Simulation summary

| Compound | Space group | Functional | Remark | Result |
|---|---|---|---|---|
| Ca₂LaGaO | P4/mmm | DFT (r2SCAN) | - | ε″ (interband, 0.5 eV) 22; ε″ (interband, 0.75 eV) 20; ε″ (interband, 1 eV) 16; ε″ (interband, 1.25 eV) 15; ε″ (interband, 1.5 eV) 18; ε″ (interband, 2 eV) 15 |
| FeCr₂IrO₈ | Cmmm | r2SCAN+U | - | wavelength of the dip in reflectivity 550 nm; reflectance at the dip 19 % |
| CuAu₈In₂ | Immm | DFT (r2SCAN) | - | bare Drude plasma energy 7.22 eV; smallest eigenvalue of the unscreened plasma frequency tensor 6.79 eV; localized surface plasmon resonance quality factor −ε1/ε2 at 633 nm 1.6; solar absorptance of an opaque sample 21 %; visible transmittance T_vis at a film thickness of 10 nm 38 %; hyperbolic window width 0.00 eV |
| Hf2Pd3Ag | P4mm | DFT (PBEsol) | - | ΔEf -0.7 eV atom⁻¹ |
| Zr₃NiRhPdAl₃ | P-6 | DFT (r2SCAN) | - | bulk resistivity at room temperature 44 μΩ cm |
| TaPt₃ | Pmmn | DFT (r2SCAN) | - | Bader partial charge averaged over Ta sites 1.85 e; Bader partial charge averaged over Pt sites -0.62 e |
| AlSiCN | P3m1 | r2SCAN+rVV10 | - | lattice contribution to the thermal conductivity at 300 K, maximized over direction (Boltzmann equation, r2SCAN functional) 345.18 W/(m·K) |
| film of Pm-3m LaZn(111) on R-3m NaRhO₂(0001) | - | r2SCAN+rVV10 with HSE06 band edges | this method failed a lab check: a barrier's change between two metals on one substrate | Schottky barrier to the conduction band 0.32 eV; Schottky barrier to the valence band 2.93 eV |